Simulation summary

| Formula | Space group | System | Theory | Remark | Result |
|---|---|---|---|---|---|
| Ni7Ta | Fm-3m | - | PBEsol+DMFT | - | electronic specific-heat coefficient γ 45.088 mJ/(mol K²) |
| LiCrBr4 | P2/m | - | r2SCAN+U+rVV10 | - | lattice vibrational entropy at 50 K 27.6 J/(mol K); lattice vibrational entropy at 100 K 78.6 J/(mol K); lattice vibrational entropy at 200 K 159.0 J/(mol K); lattice vibrational entropy at 298 K 213.6 J/(mol K); lattice vibrational entropy at 600 K 314.4 J/(mol K); lattice vibrational entropy at 1000 K 390.6 J/(mol K) |
| In4PtIrBa2 | Amm2 | - | r²SCAN | - | energy above the ground-state hull 0.0 meV/atom; E_coh per atom 3.95 eV atom⁻¹; DOS at EF 0.41 per eV per atom; γ_band 7.68 mJ/(mol K²); ρ_calc 8.74 g cm⁻³; energy of formation including the spin-orbit interaction -0.632 eV atom⁻¹ |
| Al14Au9Sm2 | I4/mmm | temperature: melting, phases: both | ab initio molecular dynamics (r2SCAN, at a learned potential's melting point) | - | latent heat of melting from ab initio MD 658 kJ/mol; (V_liquid − V_solid)/V_solid at Tm 2.4 %; DFT-MD liquid density ρL at the computed Tm 8.03 g cm⁻³; AIMD density of states at the Fermi level of the liquid at the calculated melting point 0.38 per eV and atom; solid-phase volume Vs at the calculated Tm (AIMD) 19.80 Å3/atom |
| amorphous Zn32.7Ge11.5O55.8 | - | - | r2SCAN+rVV10 | a learned potential made the glass | phonon entropy at room temperature 2.68 k_B per atom; zero-point energy per atom 64.5 meV/atom |
| Ag2CeGe2 | I4/mmm | - | r²SCAN | - | energy above the ground-state hull 0.0 meV/atom; E_coh per atom 3.95 eV atom⁻¹; DOS at EF 0.28 per eV per atom; γ_band 3.30 mJ/(mol K²); ρ_calc 8.12 g cm⁻³ |
| Ga2Cu2YLa | P-3m1 | - | r²SCAN | - | energy above the ground-state hull 15 meV/atom; E_coh per atom 4.12 eV atom⁻¹; DOS at EF 0.59 per eV per atom; γ_band 8.40 mJ/(mol K²); ρ_calc 6.61 g cm⁻³ |
| Ba3Be4Si4B4O21 | Pmn21 | - | r2SCAN, harmonic, at constant volume | - | Cv (r2SCAN, harmonic, T = 298 K) 526 J/(mol K) |